Computed values

NiCu$_2$F$_5$ (space group C2/c)
functional: r²SCAN
remark: another spin order may be lower
total magnetic moment per formula unit: 3.00 μB

Tm$_2$GeS (space group I4$_1$/amd)
functional: r²SCAN
remark: 4f moments left out
total magnetic moment per formula unit: 0.00 μB

MgAs$_2$ (space group I4$_1$22)
functional: r²SCAN
total magnetic moment per formula unit: 0.00 μB

Sn$_2$BeMgAs$_4$ (space group I$\bar{4}$)
functional: B3LYP
total magnetic moment per formula unit: 0.00 μB

IrAc$_6$O$_{12}$ (space group R$\bar{3}$)
functional: r²SCAN
remark: the magnetic order is undecided
total magnetic moment per formula unit: 3.00 μB

MgLuF$_5$ (space group P2$_1$/c)
functional: PBE0
total magnetic moment per formula unit: 0.00 μB

SnSiS$_4$ (space group C2/m)
functional: r²SCAN+rVV10
total magnetic moment per formula unit: 0.00 μB

Bi$_4$Te$_3$Se$_3$ (space group Cm)
functional: r²SCAN+rVV10
total magnetic moment per formula unit: 0.00 μB

alpha-tin telluride
functional: r²SCAN+rVV10
total magnetic moment per formula unit: 0.00 μB

CoRh (space group Imma)
functional: GGA-PBEsol
remark: another spin order may be lower
total magnetic moment per formula unit: 2.16 μB

Mn$_3$Cu$_3$O$_8$ (space group Imm2)
functional: r²SCAN+U
total magnetic moment per formula unit: 8.00 μB

TiCrGaC (space group P-6m2)
functional: r²SCAN
total magnetic moment per formula unit: 1.7 μB

MoTi$_8$C$_6$Sb$_2$ (space group Cm)
functional: r²SCAN
remark: the magnetic order is undecided
total magnetic moment per formula unit: 0.64 μB

WTeSe (space group P$\bar{3}$m1)
functional: r²SCAN+rVV10
total magnetic moment per formula unit: 0.00 μB

CuMn2GeO6 (space group R3)
functional: r²SCAN
remark: another spin order may be lower
total magnetic moment per formula unit: 1.0 μB

Mn$_4$Co$_{16}$Ag$_{14}$TeO$_{42}$ (space group P3)
functional: r²SCAN+U+rVV10
remark: the magnetic order is undecided
total magnetic moment per formula unit: 12.00 μB

Sn$_3$InSc$_5$Se$_{12}$ (space group P3m1)
functional: r²SCAN+rVV10
total magnetic moment per formula unit: 0.00 μB

MgBi$_2$Te$_4$ (space group R$\bar{3}$m)
functional: vdW-DF3-opt2
total magnetic moment per formula unit: 0.00 μB

NiCeB$_4$ (space group Cmmm)
functional: r²SCAN
remark: the magnetic order is undecided
total magnetic moment per formula unit: 0.58 μB

GaZnCoAg (space group F$\bar{4}$3m)
functional: r²SCAN
remark: another spin order may be lower
total magnetic moment per formula unit: 1.53 μB

NiPtFe$_2$ (space group Pmmm)
functional: GGA-PBE
total magnetic moment per formula unit: 6.53 μB

Ag$_4$SrSb$_2$ (space group R$\bar{3}$m)
functional: r²SCAN
total magnetic moment per formula unit: 0.00 μB

Rb2SbB3O8 (space group P21/c)
functional: r²SCANh
total magnetic moment per formula unit: 0.00 μB

V$_2$Ti$_3$As$_3$ (space group P6$_3$/mcm)
functional: r²SCAN
total magnetic moment per formula unit: 0.50 μB

Zr$_{21}$Si$_6$C$_6$N$_{22}$ (space group P$\bar{3}$m1)
functional: r²SCAN
total magnetic moment per formula unit: 0.00 μB

In$_2$Cu (space group P4/mmm)
functional: GGA-PBEsol
total magnetic moment per formula unit: 0.00 μB

CrRuFeGa (space group F-43m)
functional: TM
remark: another spin order may be lower
total magnetic moment per formula unit: 1.06 μB

pyrochlore iron(III) fluoride
functional: r²SCAN+U
total magnetic moment per formula unit: 0.00 μB

Mn3P4 (space group Immm)
functional: GGA-PBEsol
remark: another spin order may be lower
total magnetic moment per formula unit: 3.90 μB

β-iron(II) molybdate
functional: r²SCAN+U+rVV10
total magnetic moment per formula unit: 0.00 μB

Sc$_2$BrF$_5$ (space group P4/mmm)
functional: r²SCAN
total magnetic moment per formula unit: 0.00 μB

GaMnGe (space group P4/nmm)
functional: r²SCAN
total magnetic moment per formula unit: 0.00 μB